[r²SCAN] double perovskite TaYSr₂O₆: conventional cell volume (20 atoms) = 281.8 Å³
[r²SCAN+rVV10] GaV₈C₄ (C2/m): cell volume V (Z = 2) = 287.6 Å³
[r²SCAN] InPt₁₁Ba₄ (R3m): unit-cell volume (hexagonal axes, 48 atoms) = 1197 Å³, volume per atom = 24.93 Å³
[r²SCAN] TlCuW2O8 (P2): cell volume V = 145.4 Å³, number of atoms in the cell = 12
[PET-OMat-S (machine-learned potential)] Ti2MnNi2CoAl2 (P-4m2): unit cell volume = 100.5 Å³, number of atoms in the cell = 8
[r²SCAN] SrIn2O4 (Fd-3m): unit cell volume (Z = 8) = 849.3 Å³
[r²SCAN+U] V₃Bi₅O₁₅ (P1): cell volume (23 atoms) = 334.2 Å³
[r²SCAN] Mg2ZnCu2O5 (Imm2): volume of the conventional unit cell (Z = 2) = 232.3 Å³, volume per atom = 11.61 Å³
[revPBE+D3] BiRbGeS₄ (P2₁/c): unit cell volume (28 atoms) = 739.8 Å³
[r²SCAN] Nb3In6Si (P4bm): cell volume V = 1792 Å³, number of formula units Z = 8, volume per atom = 22.40 Å³
[MACE-MPA-0 (machine-learned potential)] ilmenite SnCdO₃: conventional cell volume (hexagonal axes, 30 atoms) = 405.8 Å³
[SevenNet-l3i5 (machine-learned potential)] Zn₂Ta₂C (R3̄m): cell volume V (hexagonal axes, 15 atoms) = 223.2 Å³
[PBEsol] GaIn₂BSb₄ (Pmm2): unit cell volume (Z = 1) = 226.6 Å³
[r²SCAN+D3(BJ)] HfK₂TeO₆ (Fm3̄m): cell volume V = 509.2 Å³, number of atoms in the cell = 40
[r²SCAN] Ca₃SrGe₆ (Pm): cell volume = 285.0 Å³, number of formula units Z = 1
[PET-MAD-S 1.6 (machine-learned potential)] LaNaCs₂F₆ (I4/m): cell volume V (Z = 2) = 393.5 Å³
[PBE0-1/3] Ca₄SrBaP₂Sb₂ (I4mm): unit cell volume = 732.6 Å³, number of formula units Z = 2, volume per atom = 36.63 Å³
[r²SCAN] CoIr2Si6 (Immm): unit cell volume (Z = 2) = 256.4 Å³
[PBEsol] Al₈BGe₅ (R3̄m): unit cell volume (hexagonal axes) = 848.2 Å³, number of formula units Z = 3
[r²SCAN] CaMgAsF (P4/nmm): volume of the conventional unit cell = 150.5 Å³, number of formula units Z = 2
[MACE-MPA-0 (machine-learned potential)] CdZnGeO4 (Imma): unit cell volume (Z = 4) = 342.7 Å³
[PET-OMAD-S+D3(BJ) (machine-learned potential)] BiSnSbSe₄ (I4̄m2): volume of the conventional unit cell = 371.4 Å³, number of formula units Z = 2
[r²SCAN] Pr2MgAu4Hg3 (R-3m): unit cell volume (hexagonal axes) = 690.6 Å³, number of formula units Z = 3
[r²SCAN] Rh₆HfAs₄ (P6̄m2): unit-cell volume = 168.0 Å³, number of formula units Z = 1
[r²SCAN] ordered Ba₀.₅Ca₀.₅O (P4/mmm): volume of the unit cell = 72.16 Å³, number of atoms in the cell = 4
[rev-vdW-DF2] α-NaFeO2-type SrHfN2 (R-3m): cell volume V (hexagonal axes) = 171.4 Å³, number of atoms in the cell = 12
[r²SCAN] BeCu₂GeS₄ (I4̄): unit cell volume (Z = 2) = 274.1 Å³
[PBE] zinc-blende CdO: unit-cell volume = 134.7 Å³, number of atoms in the cell = 8
[r²SCAN] HfNbCuSi2 (C2/m): cell volume V (20 atoms) = 301.8 Å³
[MACE-MPA-0 (machine-learned potential)] Li2TaVN4 (C2/m): unit-cell volume = 157.6 Å³, number of atoms in the cell = 16
[PBE] ZrHfSr₂O₆ (P4/mmm): unit cell volume = 143.6 Å³, number of atoms in the cell = 10, volume per atom = 14.36 Å³
[PET-OMat-S (machine-learned potential)] Ga₆CuRu (P6̄m2): unit-cell volume = 131.1 Å³, number of formula units Z = 1